First-principles data

compound	symmetry	functional	remark	formation enthalpy [eV/atom]	experiment
C₂CuFeO₆	#5	r²SCAN+U+rVV10	-	-1.34	-
rhodium indium antimonide RhInSb₂	#14	r²SCAN+rVV10	-	-0.37	-
La2ScAg	Imm2	DFT (r2SCAN)	-	-0.09	-
magnesium cadmium zinc telluride MgCd₂Zn₂Te₅	#44	DFT (LDA)	-	-0.47	-
BeN₂Si	#8	DFT (r2SCAN)	-	-1.36	-
barium strontium zirconium oxide BaSr₅ZrO₈	#71	DFT (r2SCAN)	-	-3.16	-
Ti₅ZnIn₂ intermetallic	#139	DFT (r2SCAN)	-	-0.17	-
barium zinc silicide BaZnSi₃	#107	DFT (LDA)	-	-0.25	-
tantalum iridium boride Ta₇Ir₆B₈	#175	DFT (r2SCAN)	-	-0.71	-
lanthanum tantalum telluride LaTaTe₄	#36	DFT (r2SCAN)	-	-0.78	-
BaCa₃Zn₄Sn₄ intermetallic	#12	PET-OMat-S (machine-learned potential)	-	-0.49	-
CCuN	#183	PBEsol+D3(BJ)	doubtful: it relaxed to a cell whose proportions differ from the given one's by over 8%	0.53	CCuN (phase not stated): formation enthalpy 96.2 kJ/mol (298 K)
BiIn2Se3	Immm	r²SCAN+rVV10	-	-0.45	-
P₂S₈Zn₃	#164	DFT (r2SCAN)	-	-0.50	-
Er₄Sb₃Se	#166	r²SCAN+rVV10	-	-1.52	-
GdNi intermetallic	#63	RPBE	-	-0.40	formation enthalpy -60 kJ/mol, or -0.31 eV/atom (298 K, high temperature calorimetry)